Computed values

r²SCAN run on rhombohedral Y₄Ru₂Ag intermetallic [No. 166] finished: reflectance (450 nm) = 51 %, reflectance (550 nm) = 55 %, reflectance (633 nm) = 58 %, reflectance (650 nm) = 58 %
PBEsol run on rhombohedral KSScSe [No. 160] finished: shear modulus (Hill average) = 30.56 GPa, Young's modulus (Hill average) = 75.74 GPa, elastic constant C11 = 94.06 GPa, elastic constant C12 = 26.31 GPa, elastic constant C13 = 27.15 GPa
the study of doping limits (r2SCAN, against HSE06's band edges) run on delafossite LaCuO2 [R-3m] finished: n-type doping limit below the conduction-band bottom = 1.25 eV, p-type doping limit above the valence-band top = 0.48 eV
r²SCAN run on GdYS2F2 [P4mm] finished: field gradient Vzz (F) = 1.53 ×10²¹ V/m², field gradient's asymmetry (F) = 0.57
r²SCAN run on monoclinic silver scandium vanadium oxide AgScV₂O₇ [No. 5], at 300 K finished: lattice thermal conductivity = 1.4 W/(m K), isotopically pure lattice thermal conductivity = 1.4 W/(m K), lattice thermal conductivity in 100 nm grains = 1.3 W/(m K), lattice thermal diffusivity = 0.63 mm²/s, isochoric heat capacity = 2.28 MJ/(m³ K), heat capacity weighted anharmonic linewidth percent of frequency = 6.1
r²SCAN run on CuAg5 [C2/m] finished: net moment = 0.00 μB per atom
r2SCAN+rVV10 run on orthorhombic C₁₀H₁₈N₄O₂ [No. 18] finished: hole mass (along b) = 1.4 m_e, hole mass (along a) = 3.4 m_e, hole mass (along c) = 9.1 m_e
RPBE run on Pt2ZnAl [P4/mmm], (111) surface finished: adsorption energy of CO by RPBE = -0.68 eV